PBE gives Y5Co2Sb [I4/mcm] a total spin moment of 0.01 μB per formula unit. r2SCAN predicts that BeAlF5 [Pnma] has a total spin moment of 0.00 μB per formula unit. r2SCAN+rVV10 predicts that Zr3Ta2C5 [R-3m] has a total spin moment of 0.00 μB per formula unit. PBE predicts that Mn5Rh7Te2 [R-3m] has a total spin moment of 0.00 μB per formula unit. HSEsol predicts that BaFeSi4O10 [P4/ncc] (remark: in its own antiferromagnetic order) has a total spin moment of 0.00 μB per formula unit. HSE06 gives Ni3CoO4 [R-3m] a total spin moment of 0.00 μB per formula unit. r2SCAN predicts that La5Al2 [C2/c] has a total spin moment of 0.00 μB per formula unit. r2SCAN predicts that Hf3Au4 [I4/mmm] has a total spin moment of 0.00 μB per formula unit. r2SCAN+rVV10 gives CdGeO3 ilmenite a total spin moment of 0.00 μB per formula unit. r2SCAN+U gives Ba12Cr9Sb3O34 [R3] (remark: the magnetic order is undecided) a total spin moment of 3.00 μB per formula unit. r2SCAN gives Ba4NiFeRe2O12 [R-3m] a total spin moment of 0.00 μB per formula unit. r2SCAN gives TbZn3P3 [P63/mmc] (remark: 4f moments left out) a total spin moment of 0.00 μB per formula unit.